{"formula": "bismuth ruthenium titanium oxide BiRuTi2O6", "sg": "R3", "xc": "SevenNet-l3i5 (machine-learned potential)", "volume of the unit cell (hexagonal axes, Z = 3) [Å³]": 350.0}
{"formula": "Ga2B2N3As", "sg": "P3m1", "xc": "rev-vdW-DF2", "volume of the unit cell (8 atoms) [Å³]": 102.1, "volume per atom [Å³]": 12.76}
{"formula": "orthorhombic lanthanum scandium oxide", "sg": "Pnma", "xc": "PET-OMat-S (machine-learned potential)", "volume of the unit cell [Å³]": 271.4, "number of atoms in the cell": 20, "volume per atom [Å³]": 13.57}
{"formula": "magnesium zinc oxide Mg5ZnO6", "sg": "P-4m2", "xc": "PBEsol+D3(BJ)", "volume of the unit cell (12 atoms) [Å³]": 174.4}
{"formula": "intermetallic MgY2Rh", "sg": "P4/mmm", "xc": "MACE-MPA-0 (machine-learned potential)", "volume of the unit cell [Å³]": 96.08, "number of formula units Z": 1}
{"formula": "lanthanum palladium zinc silicide LaPdZn2Si", "sg": "I4mm", "xc": "r2SCAN+SOC", "volume of the unit cell [Å³]": 189.9, "number of formula units Z": 2}
{"formula": "intermetallic Ta4Ir", "sg": "I4/m", "xc": "r2SCAN", "volume of the unit cell [Å³]": 171.6, "number of atoms in the cell": 10}
{"formula": "Al6TeSe2S3", "sg": "P3m1", "xc": "MACE-MPA-0+D3(BJ) (machine-learned potential)", "volume of the unit cell (Z = 1) [Å³]": 285.4}
{"formula": "AlInGaBAs4", "sg": "Pm", "xc": "r2SCAN", "volume of the unit cell (Z = 1) [Å³]": 172.7, "volume per atom [Å³]": 21.59}
{"formula": "sodium manganese vanadium oxide Na2Mn3VO8", "sg": "R-3m", "xc": "PBEsol", "volume of the unit cell (hexagonal axes) [Å³]": 448.5, "number of atoms in the cell": 42, "volume per atom [Å³]": 10.68}
{"formula": "In5AlAs6", "sg": "P3m1", "xc": "HSE06", "volume of the unit cell [Å³]": 330.2, "number of atoms in the cell": 12}
{"formula": "magnesium zinc cadmium oxide Mg2ZnCd3O6", "sg": "Cm", "xc": "PBE", "volume of the unit cell (Z = 2) [Å³]": 347.3, "volume per atom [Å³]": 14.47}
{"formula": "intermetallic AgCu5Zn4", "sg": "P4/mmm", "xc": "PBEsol", "volume of the unit cell [Å³]": 126.5, "number of formula units Z": 1}
{"formula": "intermetallic Sc2Mn3Zn4", "sg": "Fmmm", "xc": "r2SCAN+rVV10", "volume of the unit cell (36 atoms) [Å³]": 508.7}
{"formula": "cesium neptunium oxide Cs2Np2O7", "sg": "C2/m", "xc": "r2SCAN", "volume of the unit cell [Å³]": 427.7, "number of formula units Z": 2}
{"formula": "intermetallic Ag3Zn3Al", "sg": "P6_3/m", "xc": "r2SCAN", "volume of the unit cell [Å³]": 217.3, "number of formula units Z": 2}
{"formula": "intermetallic HfFeAl5", "sg": "P4/mmm", "xc": "r2SCAN", "volume of the unit cell [Å³]": 110.8, "number of formula units Z": 1}
{"formula": "potassium lanthanum sulfide (KLaS2)", "sg": "R-3m", "xc": "r2SCAN", "volume of the unit cell (hexagonal axes, 12 atoms) [Å³]": 350.0}
{"formula": "YCu3Te3", "sg": "R-3", "xc": "r2SCAN", "volume of the unit cell (hexagonal axes) [Å³]": 1003, "number of atoms in the cell": 42}
{"formula": "intermetallic Cu5Zn2Al", "sg": "I4/mmm", "xc": "LDA", "volume of the unit cell (16 atoms) [Å³]": 188.3}
{"formula": "manganese iron zinc carbide Mn2FeZnC", "sg": "P4/mmm", "xc": "PET-OMat-S (machine-learned potential)", "volume of the unit cell (Z = 1) [Å³]": 55.34}
{"formula": "strontium manganese nickel arsenide SrMnNiAs2", "sg": "I-4m2", "xc": "SevenNet-l3i5 (machine-learned potential)", "volume of the unit cell [Å³]": 191.4, "number of atoms in the cell": 10}
{"formula": "intermetallic CrNi2Al3", "sg": "P4/mmm", "xc": "PET-OMat-S (machine-learned potential)", "remark": "not the ground state", "volume of the unit cell [Å³]": 75.61, "number of formula units Z": 1}
{"formula": "intermetallic Ti2MoCu", "sg": "P4/mmm", "xc": "HSE03+SOC", "volume of the unit cell (Z = 1) [Å³]": 60.71}